Calculated properties

Compound & Symmetry & Method & Result \\
\hline
Ta$_{2}$MoO$_{8}$ & No. 35 & r2SCAN meta-GGA & cell volume V 305.0 Å³; number of formula units Z 2 \\
NaNCO & No. 63 & r2SCAN+D3(BJ) & cell volume V 221.5 Å³; number of formula units Z 4; volume per atom 13.84 Å³ \\
Zn$_{4}$Si$_{10}$O$_{23}$F$_{2}$ & No. 5 & r2SCAN meta-GGA & cell volume V (78 atoms) 1096 Å³ \\
Y2PdGa & P4/mmm & DFT (PBEsol) & cell volume V (Z = 1) 85.52 Å³ \\